Computed values

| formula | space group | method | result | lab value |
|---|---|---|---|---|
| Cu2 O5 Sr2 | Pbam | r2SCAN meta-GGA | elastic shear modulus 65.7 GPa; Young modulus 168 GPa; Poisson's ratio ν 0.28; mass density 5.75 g cm⁻³; K 124 GPa; elastic anisotropy (universal index) 0.15 | - |
| Ni1 Si1 Zn1 | P4/nmm | r2SCAN meta-GGA | elastic shear modulus 40 GPa; Young modulus 108 GPa | - |
| AuSn | Pnma | r2SCAN meta-GGA | elastic shear modulus 20.7 GPa; Young modulus 57.1 GPa; Poisson's ratio ν 0.38; mass density 11.9 g cm⁻³; K 75.1 GPa; elastic anisotropy (universal index) 1.3 | AuSn (δ, NiAs type, P63/mmc): density 11.74 g/cm³; AuSn (δ, P63/mmc): Young's modulus 87 GPa (bulk specimen, nanoindentation), Poisson's ratio 0.3 (polycrystal, resonance) |
| Ag3 Na1 S2 | Fd-3m | r2SCAN meta-GGA | elastic shear modulus 12.4 GPa; Young modulus 33.3 GPa; Poisson's ratio ν 0.34; mass density 5.71 g cm⁻³; K 34.8 GPa; elastic anisotropy (universal index) 0.03 | - |